Simulation summary

Q: What does DFT (r2SCAN) give for Sc$_4$SiSe$_2$S [P2/m]?
A: The average atomic basin volume of scandium from Bader analysis is 11.3 Å3, the average atomic basin volume of silicon from Bader analysis is 29.1 Å3, the average atomic basin volume of selenium from Bader analysis is 29.3 Å3 and the average atomic basin volume of sulfur from Bader analysis is 25.9 Å3.

Q: What does r²SCAN+U give for MnP$_3$O$_9$ [Pccn]?
A: The average atomic basin volume of manganese from Bader analysis is 7.7 Å3, the average atomic basin volume of phosphorus from Bader analysis is 2.8 Å3 and the average atomic basin volume of oxygen from Bader analysis is 16.1 Å3.

Q: What does DFT (r2SCAN) give for Sc$_2$PdCuGa$_4$ [Amm2]?
A: The average atomic basin volume of scandium from Bader analysis is 11.6 Å3, the average atomic basin volume of palladium from Bader analysis is 20.8 Å3, the average atomic basin volume of copper from Bader analysis is 16.3 Å3 and the average atomic basin volume of gallium from Bader analysis is 17.5 Å3.

Q: What does DFT (r2SCAN) give for Ag$_5$F$_6$ [C2/m]?
A: The average atomic basin volume of silver from Bader analysis is 17.3 Å3 and the average atomic basin volume of fluorine from Bader analysis is 13.0 Å3.

Q: What does DFT (r2SCAN) give for Y$_2$Fe$_3$Rh$_2$B$_4$ [Fmmm]?
A: The average atomic basin volume of yttrium from Bader analysis is 13.9 Å3, the average atomic basin volume of iron from Bader analysis is 11.8 Å3, the average atomic basin volume of rhodium from Bader analysis is 16.2 Å3 and the average atomic basin volume of boron from Bader analysis is 9.9 Å3.

Q: What does r²SCAN+rVV10 give for Ta$_2$IrS$_6$ [C2/m]?
A: The average atomic basin volume of iridium from Bader analysis is 18.3 Å3, the average atomic basin volume of tantalum from Bader analysis is 11.5 Å3 and the average atomic basin volume of sulfur from Bader analysis is 21.9 Å3.

Q: What does DFT (r2SCAN) give for FePd$_4$Ag$_2$ [R-3m]?
A: The average atomic basin volume of iron from Bader analysis is 11.5 Å3, the average atomic basin volume of palladium from Bader analysis is 16.0 Å3 and the average atomic basin volume of silver from Bader analysis is 15.5 Å3.

Q: What does DFT (r2SCAN) give for GaNb$_2$F$_{11}$ [Ibam]?
A: The average atomic basin volume of gallium from Bader analysis is 21.6 Å3, the average atomic basin volume of niobium from Bader analysis is 8.7 Å3 and the average atomic basin volume of fluorine from Bader analysis is 15.2 Å3.